At the GW (G0W0 from r2SCAN) level, Sr3Hf2TiO9 (space group P-3m1, No. 164) shows a theoretical min. direct gap of 5.11 eV, a Z_VBM of 0.76, a quasiparticle weight at the conduction band minimum of 0.77, a theoretical E_gap with SO coupling of 4.90 eV and a theoretical smallest direct gap including spin–orbit coupling (SOC) of 5.09 eV.